Calculated properties

| Formula | Space group | System | experimental value | Theory | Remark | Result |
|---|---|---|---|---|---|---|
| Ge2Ni2Sr | P4/nmm | - | - | r2SCAN meta-GGA | - | R at λ = 450 nm 37 %; R at λ = 550 nm 54 %; R at λ = 633 nm 61 %; R at λ = 650 nm 62 % |
| InAl4P4Sb | Imm2 | on the lattice of InAl4P4As | - | DFT (PBEsol) | - | B0 91 GPa |
| BaLaMgO6Ru | I-4 | - | - | r2SCAN meta-GGA | - | me* 2.10 m₀ |
| Bi3IrS6 | P2_1/m | - | - | r²SCAN+rVV10 shifted to the HSE06 gap | - | long-wavelength refractive index 3.38; optical dielectric constant 11.4; 589 nm refractive index 3.79; long-wavelength Δn 0.233; Δn(589 nm) 0.535; energy at which direct absorption first reaches 1 per micrometre 1.65 eV |
| As2Be | C2/c | - | - | r²SCAN+SOC | The undoped crystal's own electrons and holes change the coefficient by 10 μV/K or more up to 10¹⁸ per cm³ at 600 K and up to 10¹⁹ at 900 K, and the second set's often at heavier doping and lower temperature too. Those values hang on the gap, and on giving electrons and holes the same relaxation time. r2SCAN usually makes a gap too narrow. HSE06 gives these bands a gap of 0.92 eV | Seebeck coefficient along the most conductive principal axis at room temperature without doping 23 μV K⁻¹; Seebeck coefficient along the most conductive principal axis at 600 K without doping -39 μV K⁻¹; Seebeck coefficient along the most conductive principal axis at 900 K without doping -42 μV K⁻¹; intrinsic Seebeck coefficient along the second most conductive axis at room temperature 343 μV K⁻¹; intrinsic Seebeck coefficient along the second most conductive axis at 600 K 122 μV K⁻¹; intrinsic Seebeck coefficient along the second most conductive axis at 900 K 73 μV K⁻¹ |
| full-Heusler Co2MnSi | - | - | - | r2SCAN meta-GGA | - | perceptual lightness L* 69; CIE 1976 b* coordinate -12; chroma C* 13 |
| Ag2O3 (disilver trioxide) | Fdd2 | - | - | ensemble Monte Carlo (on r²SCAN's valleys corrected by HSE06) | - | drift velocity of electrons in an electric field of 20 kV/cm 0.237 10⁷ cm/s |
| AlCaGa2Pd4 | R-3m | - | - | r2SCAN meta-GGA | - | 3p orbital population per Al atom (occupied states) 2.0; occupied Al 3p band center relative to the Fermi level -4.55 eV |
| Ru-1212 (RuGd-1212) | P4/mbm | - | Sr2GdCu2RuO8 (tetragonal Gd-1212, P4/mmm): bulk modulus 147 GPa (powder, 298 K, Birch-Murnaghan fit to 32 GPa, B0' = 8.5, synchrotron XRD) | r2SCAN meta-GGA | - | modulus of rigidity 74.9 GPa; E 192 GPa; Poisson coefficient 0.28; D_calc 6.74 g/cc; B 145 GPa; universal anisotropic index 0.57 |
| gamma-indium(II) selenide | - | - | smallest direct gap 1.35 eV (rhombohedral) | evGW0@r²SCAN | - | calculated min. direct gap 1.447 eV |
| Ba6F26Ni7 | Immm | - | - | r²SCAN+U | - | mean Bader atomic volume of barium 22.9 Å3; mean Bader atomic volume of nickel 8.7 Å3; mean Bader atomic volume of fluorine 13.1 Å3 |
| Mn4NiPt5 | Pmmm | - | - | r2SCAN meta-GGA | - | atomic volume 14.4 Å³/atom |